We ran r²SCAN+U on triclinic Mg2CrV3O11 (P-1) and found that its average atomic basin volume of magnesium from Bader analysis is 5.0 Å³, its average atomic basin volume of chromium from Bader analysis is 7.7 Å³, its average atomic basin volume of vanadium from Bader analysis is 7.1 Å³ and its average atomic basin volume of oxygen from Bader analysis is 15.1 Å³.